Crystal, Space group, System, Method, Remark, Result
orthorhombic Hf2Nb2CN3, Pmmm, -, DFT-PBEsol, -, volume 11.1 Å³ per atom
tetragonal Hf2VMoGa2, P-4m2, -, DFT-r2SCAN, -, volume 17.0 Å³ per atom
rhombohedral Fe8Ga, R-3, "double counting: fixed, bands: r2scan, kelvin: 600", r2SCAN+DMFT at 600 K with a fixed double counting, -, "magnetic ions' share of the states at the poorer edge of the gap by DMFT, taken as 0 if there is no gap or a wide band sets it 0.00 %"
orthorhombic Hf3PbO, Cmcm, -, SevenNet-0 (machine-learned potential), -, shear modulus (Hill average) 40.67 GPa; Young's modulus (Hill average) 111.0 GPa; Poisson's ratio (Hill average) 0.365; longitudinal speed of sound in a polycrystal 3.727 km/s; transverse speed of sound in a polycrystal 1.719 km/s; elastic Debye temperature 218.8 K
monoclinic Tl3Pu2SnTe6, C2/m, -, r2SCAN+rVV10, -, states at the Fermi level per eV per atom of its element (Te 5s) 0.002; states at the Fermi level per eV per atom of its element (Te 5p) 0.082
rock salt BaTe, -, Sb_Te defect, r2SCAN+rVV10 with HSE06 band edges, -, emission width at 300 K (electron capture at charge 0) 0.29 eV
rhombohedral Zr5N2, R-3m, -, DFT-r2SCAN, -, density 6.59 g/cm³; energy above competing phases 62 meV/atom; cohesive energy 6.55 eV/atom; states at Fermi level 0.82 per eV per atom
tetragonal CrNi12In3, P4/mmm, -, DFT-r2SCAN, -, mean Bader basin volume (Cr) 9.8 Å³; mean Bader basin volume (Ni) 11.9 Å³; mean Bader basin volume (In) 14.0 Å³
trigonal ZnI2, P-3m1, -, PET-MAD-S 1.6+D3(BJ) (machine-learned potential), -, lowest optical phonon at the zone centre (negative if imaginary) 57.64 cm⁻¹
trigonal BaSr2As2, P-3m1, -, DFT-HSE06, -, theoretical band gap 2.07 eV
"CdZnTe2 (001) [zincblende (100)]/AlSb (100) heterostructure, coincidence cell 2", -, -, r2SCAN+rVV10, not checked against measurements, valence offset (film less substrate) -0.04 eV; conduction offset (film less substrate) -0.18 eV
cubic ZnTe, F-43m, (v_Zn + v_Zn) complex, DFT-r2SCAN, the host may rearrange around v_Zn–v_Zn(0); v_Zn–v_Zn can rearrange into a lower defect, transition level above valence band (0/-2) 0.25 eV
tetragonal AuGaTe2, I-42d, -, WC, doubtful: it includes the strain energy of another functional's geometry, energy of formation -0.16 eV per atom
"tetragonal HfO2 (001) covered by Cu (100), coincidence cell 4", -, -, r2SCAN+rVV10, this method failed a lab check: work of separation, work of separation 0.967 J/m²
orthorhombic Ca2PdPtSn4, Amm2, "(100)-oriented surface, top layer a half-occupied layer of Sn, then Sn and CaPt and, on the other side, top layer a half-occupied layer of Sn, then CaPd", DFT-r2SCAN, -, mean surface energy 0.79 J/m²; mean tensile surface stress averaged over directions 1.4 N/m
Au6AlSi, C2/c, -, DFT-r2SCAN, -, volume 18.1 Å³ per atom